First-principles data

| compound | symmetry | method | result |
|---|---|---|---|
| rhombohedral PbHgSSe | R3m | SevenNet-0 (machine-learned potential) | unit-cell volume (hexagonal axes, Z = 3) 329.7 Å³ |
| rhombohedral Zn5S3Te2 | R3m | PET-MAD-S 1.6 (machine-learned potential) | unit-cell volume (hexagonal axes) 689.9 Å³; number of formula units Z 3 |
| ramsdellite TiO2 | Pnma | GFN1-xTB (tight binding) | volume of the unit cell 118.1 Å³; number of atoms in the cell 12; volume per atom 9.839 Å³ |
| AlB2-type TaB2 | P6/mmm | r2SCAN | unit-cell volume 27.34 Å³; number of atoms in the cell 3 |
| triclinic Fe3OF5 | P1 | r2SCAN+U | conventional cell volume (18 atoms) 212.4 Å³; volume per atom 11.80 Å³ |
| triclinic C19H24N4O3 | P1 | r2SCAN+rVV10 | volume of the unit cell (50 atoms) 434.0 Å³ |
| orthorhombic Sn3GeO8 | Immm | optB88-vdW | volume of the unit cell 287.1 Å³; number of formula units Z 2 |
| A15 V3Si | Pm-3n | PBEsol | cell volume (8 atoms) 100.6 Å³; volume per atom 12.58 Å³ |
| PbFCl-type LaOCl | - | vdW-DF3-opt2 | volume of the unit cell (Z = 2) 115.2 Å³; volume per atom 19.20 Å³ |
| hexagonal Ba2Au2SnAs | P-6m2 | PBEsol | cell volume 172.5 Å³; number of atoms in the cell 6; volume per atom 28.75 Å³ |
| InGa3Te10 | Cm | PET-OMAD-S+D3(BJ) (machine-learned potential) | unit cell volume 816.1 Å³; number of formula units Z 2; volume per atom 29.15 Å³ |
| monoclinic Zr4IrPdP2 | Pm | PET-OMat-S (machine-learned potential) | volume of the unit cell 146.0 Å³; number of formula units Z 1 |
| ZrScCo4Si4 | Cmmm | PBEsol | volume of the conventional unit cell 264.0 Å³; number of atoms in the cell 20 |
| orthorhombic Li7ONTe | Ima2 | r2SCAN | conventional cell volume (Z = 4) 496.8 Å³ |
| tetragonal BaAg2Hg2O4 | P4/nbm | r2SCAN | cell volume (Z = 2) 329.9 Å³; volume per atom 18.33 Å³ |
| hexagonal VFe6Ge6 | P6/mmm | PBE | conventional cell volume 174.3 Å³; number of formula units Z 1 |
| monoclinic Ga2AlAsSe2S | Cm | r2SCAN+rVV10 | volume of the unit cell (Z = 2) 326.1 Å³ |
| orthorhombic Pb2ScNbO6 | Pmm2 | PBEsol | unit cell volume 136.4 Å³; number of atoms in the cell 10 |
| TaZnGa2 | P4/mmm | r2SCAN | conventional cell volume 61.12 Å³; number of formula units Z 1; volume per atom 15.28 Å³ |
| tetragonal Sc5Ru4In | P4/mmm | r2SCAN+SOC | volume of the conventional unit cell 175.4 Å³; number of atoms in the cell 10 |
| orthorhombic SmNiGa | Pnma | r2SCAN | cell volume V 221.4 Å³; number of atoms in the cell 12; volume per atom 18.45 Å³ |
| orthorhombic Ga3AlAs2Sb2 | Pmm2 | SevenNet-0 (machine-learned potential) | unit-cell volume 213.9 Å³; number of formula units Z 1 |
| monoclinic BeCu2SnSe4 | C2 | PET-OMat-S (machine-learned potential) | cell volume 353.4 Å³; number of formula units Z 2; volume per atom 22.09 Å³ |
| Al8As3N5 | I-4m2 | PBEsol | cell volume V (Z = 2) 455.6 Å³ |
| zincblende AlP | F-43m | LDA | volume of the unit cell (Z = 4) 160.3 Å³; volume per atom 20.04 Å³ |
| rhombohedral Ti2Si3C3Sn2 | R3m | LDA | unit cell volume (hexagonal axes, 30 atoms) 447.2 Å³ |
| NaBBr4 | Cmcm | r2SCAN | unit cell volume (24 atoms) 726.9 Å³; volume per atom 30.29 Å³ |
| PdCo2 | P-3m1 | PET-OMat-S (machine-learned potential) | unit cell volume 37.67 Å³; number of atoms in the cell 3 |
| tetragonal TiCu2Al | P4/mmm | HSE06 | unit-cell volume 55.51 Å³; number of atoms in the cell 4 |
| tetragonal Mn2RhS4 | P4122 | r2SCAN | unit cell volume 511.6 Å³; number of formula units Z 4; volume per atom 18.27 Å³ |
| rhombohedral InAlO3 | R3m | PBE | unit cell volume (hexagonal axes) 162.1 Å³; number of atoms in the cell 15 |
| hexagonal ZnSnN2 | P-6m2 | r2SCAN+D3(BJ)-ATM | conventional cell volume 58.49 Å³; number of atoms in the cell 4 |